With PET-OMat-S+D3(BJ) (machine-learned potential), we obtain for GaSe in P-6m2 a cell volume (Z = 4) of 195.8 Å³.
With PW91, we obtain for HfSiSe4 in P-4m2, No. 115 a unit cell volume of 139.8 Å³, a number of atoms in the cell of 6 and a volume per atom of 23.30 Å³.
With GGA-PBEsol, we obtain for intermetallic Cd4Pd2GaAl in P-6m2, No. 187 a unit-cell volume of 144.6 Å³ and a number of formula units Z of 1.
With r2SCAN+rVV10, we obtain for rubidium germanium bromide in R3c, No. 161 a unit cell volume (hexagonal axes) of 1006 Å³ and a number of formula units Z of 6.
Calculations on CuAlSe2 in R-3m with GGA-PBE yield a unit cell volume (hexagonal axes) of 275.9 Å³, a number of formula units Z of 3 and a volume per atom of 22.99 Å³.
With PW91, we obtain for InGa5P3Sb2As in Pm, No. 6 a unit-cell volume of 302.0 Å³ and a number of atoms in the cell of 12.
Calculations on the cesium sodium iridium oxide Cs3NaIrO4 in C2/c, No. 15 with r²SCAN yield a unit cell volume (36 atoms) of 818.6 Å³.
Calculations on Fe2Rh4InGa in P4/mmm with SevenNet-l3i5 (machine-learned potential) yield a volume of the unit cell of 117.2 Å³ and a number of atoms in the cell of 8.
Calculations on the yttrium chromium nitride Y2CrN in C2/m, No. 12 with GGA-PBEsol yield a unit cell volume of 149.8 Å³, a number of formula units Z of 2 and a volume per atom of 18.73 Å³.
With WC, we obtain for the barium gold phosphide BaAuP in P6_3/mmc, No. 194 a volume of the unit cell (6 atoms) of 150.3 Å³.
Calculations on potassium hexachlorotungstate(IV) in Fm-3m, No. 225 with SevenNet-l3i5 (machine-learned potential) yield a unit cell volume (36 atoms) of 1021 Å³ and a volume per atom of 28.36 Å³.
Calculations on the calcium palladium germanide Ca2Pd3Ge in R-3m, No. 166 with LDA yield a volume of the conventional unit cell (hexagonal axes) of 317.4 Å³ and a number of formula units Z of 3.